At the DFT-PBEsol level, Li₃As (P6₃/mmc) (+1% uniaxial strain parallel to [0001]) shows a lowest ω_opt(Γ) (< 0 if imaginary) of 80.94 cm-1, an average lattice thermal conductivity at room temperature of 3.039 W/(m·K), a lattice contribution to the thermal conductivity normal to the c axis at room temperature of 3.102 W/(m·K), a lattice thermal conductivity parallel to c (300 K) of 2.913 W/(m·K) and a directionally averaged lattice thermal conductivity at room temperature without isotope scattering of 3.051 W/(m·K).
According to DFT-PBEsol, Sn2GeSi (P-4m2) has a lowest ω_opt(Γ) (< 0 if imaginary) of 55.52 cm-1.
At the DFT-r2SCAN level, TiTaRe₂ (P4mm) shows a lowest ω_opt(Γ) (< 0 if imaginary) of 110.7 cm-1, a phonon-limited basal-plane resistivity at room temperature of 9.660 μΩ cm, a phonon-limited resistivity along the c axis at room temperature of 12.09 μΩ cm, an EPC constant λ of 0.294 and an electronic mean free path ℓ at room temperature of 11.58 nm.
According to optB88-vdW, antifluorite Mg₂Sn (Fm3̄m) has a lowest ω_opt(Γ) (< 0 if imaginary) of 176.8 cm-1.